Computed values

According to PBEsol+DMFT, TiMnCo$_{6}$ in #123 (+1.5% biaxial strain in the (001) plane) has an electronic heat capacity coefficient γ of 46.448 mJ/(mol K²).

At the PBEsol+DMFT level, CoAl$_{7}$ in #10 (on the lattice of AgAl7) shows an electronic heat capacity coefficient γ of 12.024 mJ/(mol K²).

According to r2SCAN, SrMg$_{2}$P$_{2}$ in #164 has a lowest optical phonon at the zone centre (negative if imaginary) of 129.8 cm⁻¹, a mean linear thermal expansion coefficient at 300 K of 11.47 10⁻⁶/K, a thermal expansion coefficient across the c axis at 300 K of 10.28 10⁻⁶/K, a thermal expansion coefficient along the c axis at 300 K of 13.86 10⁻⁶/K, a mean Grüneisen parameter at 300 K of 1.253 and a heat capacity at constant pressure at 300 K of 113.95 J/(mol K).

At the r2SCAN level, Ba$_{2}$SrS$_{3}$ in #164 shows a lowest optical phonon at the zone centre (negative if imaginary) of 66.84 cm⁻¹, a mean linear thermal expansion coefficient at 300 K of 12.79 10⁻⁶/K, a thermal expansion coefficient across the c axis at 300 K of 12.78 10⁻⁶/K, a thermal expansion coefficient along the c axis at 300 K of 12.80 10⁻⁶/K, a mean Grüneisen parameter at 300 K of 1.415 and a heat capacity at constant pressure at 300 K of 145.74 J/(mol K).

At the r2SCAN+rVV10 level, Cs$_{2}$Cu$_{2}$TiSe$_{4}$ in #132 shows a vibrational entropy (50 K) of 62.1 J/(mol K), a vibrational entropy (100 K) of 154.8 J/(mol K), a vibrational entropy (200 K) of 282.6 J/(mol K), a vibrational entropy (298 K) of 366.3 J/(mol K), a vibrational entropy (600 K) of 519.3 J/(mol K) and a vibrational entropy (1000 K) of 632.7 J/(mol K).

According to r2SCAN, MnCo$_{6}$Al$_{5}$ in #65 has an energy above hull of 14 meV/atom, a cohesive energy of 4.59 eV/atom, a states at Fermi level of 0.37 per eV per atom, an unenhanced Sommerfeld coefficient of 10.4 mJ/(mol K²) and a density of 6.58 g/cm³.

At the r2SCAN level, Ca$_{2}$Au$_{4}$Zn$_{5}$ in #69 shows an energy above hull of 23 meV/atom, a cohesive energy of 2.78 eV/atom, a states at Fermi level of 0.47 per eV per atom, an unenhanced Sommerfeld coefficient of 12.1 mJ/(mol K²), a density of 9.34 g/cm³ and a formation energy with spin-orbit coupling of -0.502 eV/atom.

At the r2SCAN level, Hf$_{5}$ZrZn$_{4}$ in #123 shows an energy above hull of 56 meV/atom, a cohesive energy of 4.52 eV/atom, a states at Fermi level of 0.47 per eV per atom, an unenhanced Sommerfeld coefficient of 11.2 mJ/(mol K²), a density of 11.02 g/cm³ and a formation energy with spin-orbit coupling of -0.185 eV/atom.

At the PBEsol+DMFT level, Ta$_{4}$Mn in #2 shows an electronic heat capacity coefficient γ of 10.510 mJ/(mol K²).

According to r2SCAN, Sc2PdCu in Fm-3m has an energy above hull of 4 meV/atom, a cohesive energy of 4.60 eV/atom, a states at Fermi level of 0.68 per eV per atom, an unenhanced Sommerfeld coefficient of 6.44 mJ/(mol K²) and a density of 6.18 g/cm³.

Experiment gives Te (P3121) at ambient pressure a linear thermal expansion coefficient of 17 10⁻⁶/K (273 to 373 K, mean linear) and a Grüneisen parameter of 0.92 (298 K). Experiment gives Te (hexagonal (trigonal symmetry), P3121) at ambient pressure a standard entropy of 11.88 cal/(mol K) (298 K). Experiment gives Te (γ-Se type, P3121) at ambient pressure a heat capacity of 25.6 J/(mol K). At the r2SCAN level, Te in #152 (at 2 GPa) shows a lowest optical phonon at the zone centre (negative if imaginary) of 88.43 cm⁻¹, a mean linear thermal expansion coefficient at 300 K of 14.15 10⁻⁶/K, a mean Grüneisen parameter at 300 K of 1.042, a heat capacity at constant pressure at 300 K of 24.81 J/(mol K) and an entropy at 298.15 K of 48.13 J/(mol K).

According to PBEsol+DMFT, RuAg$_{6}$Pd$_{2}$ in #71 has an electronic heat capacity coefficient γ of 45.432 mJ/(mol K²).

At the r2SCAN+rVV10 level, In$_{4}$GeS$_{3}$ in #59 shows an energy above hull of 125 meV/atom, a cohesive energy of 3.40 eV/atom, a states at Fermi level of 0.20 per eV per atom, an unenhanced Sommerfeld coefficient of 3.68 mJ/(mol K²) and a density of 5.13 g/cm³.

According to r2SCAN, Rh$_{2}$MnSi in #123 has an energy above hull of 78 meV/atom, a cohesive energy of 5.36 eV/atom, a states at Fermi level of 0.34 per eV per atom, an unenhanced Sommerfeld coefficient of 3.16 mJ/(mol K²) and a density of 9.05 g/cm³.

According to PBEsol+DMFT, a (11$\bar{2}$0)-oriented surface of Hf$_{3}$TiAs$_{4}$ in #156 (3.7 Å film) has an electronic heat capacity coefficient γ of 12.056 mJ/(mol K²).

At the r2SCAN level, KHSeO$_{3}$ in #2 shows an isochoric heat capacity (50 K) of 33.0 J/(mol K), an isochoric heat capacity (100 K) of 61.8 J/(mol K), an isochoric heat capacity (200 K) of 89.4 J/(mol K), an isochoric heat capacity (298 K) of 105.0 J/(mol K), an isochoric heat capacity (600 K) of 127.8 J/(mol K) and an isochoric heat capacity (1000 K) of 137.4 J/(mol K).

Measurements on YVO4 (I41/amd) find a linear thermal expansion coefficient of 7.3 10⁻⁶/K. Measurements on YVO4 (zircon, I41/amd) find a heat capacity of 115 J/(mol K) (298 K). At the PBEsol level, scheelite-type YVO$_{4}$ in #88 shows a mean linear thermal expansion coefficient at 300 K of 6.537 10⁻⁶/K, a mean Grüneisen parameter at 300 K of 1.137, a heat capacity at constant pressure at 300 K of 112.20 J/(mol K) and an entropy at 298.15 K of 109.14 J/(mol K).

According to r2SCAN, Ag2BiAsSe4 in Imma has an energy above hull of 60 meV/atom, a cohesive energy of 2.80 eV/atom, a states at Fermi level of 0.02 per eV per atom, an unenhanced Sommerfeld coefficient of 0.40 mJ/(mol K²), a density of 7.28 g/cm³ and a formation energy with spin-orbit coupling of -0.146 eV/atom.

According to PBEsol+DMFT, TaCrNb$_{2}$C$_{4}$ in #12 has an electronic heat capacity coefficient γ of 21.456 mJ/(mol K²).

As measured, TaC (Fm-3m) has a standard entropy of 10.1 cal/(mol K) (298 K, S298 - S0, without zero-point entropy). According to r2SCAN, harmonic, rock salt TaC in #225 has a ratio of the lowest phonon gap's upper edge to its lower (1 if there is no gap) by r2SCAN of 3.13, a zero-point energy by r2SCAN of 68.9 meV per atom and a vibrational entropy at 298 K by r2SCAN of 42.6 J/(mol K).

According to r2SCAN, TiNi$_{14}$Sn in #123 has an energy above hull of 55 meV/atom, a cohesive energy of 4.66 eV/atom, a states at Fermi level of 1.12 per eV per atom, an unenhanced Sommerfeld coefficient of 42.2 mJ/(mol K²), a density of 9.09 g/cm³ and a formation energy with spin-orbit coupling of -0.095 eV/atom.

At the PBEsol+DMFT level, Ta3Mn in P4/mmm shows an electronic heat capacity coefficient γ of 6.764 mJ/(mol K²).

At the PBEsol+DMFT level, L12 Ni$_{3}$Ge in #221 (at 9 GPa) shows an electronic heat capacity coefficient γ of 7.160 mJ/(mol K²).

According to r2SCAN, Zr$_{2}$Co$_{2}$Ni in #71 has an energy above hull of 126 meV/atom, a cohesive energy of 5.31 eV/atom, a states at Fermi level of 0.93 per eV per atom, an unenhanced Sommerfeld coefficient of 10.95 mJ/(mol K²) and a density of 7.90 g/cm³.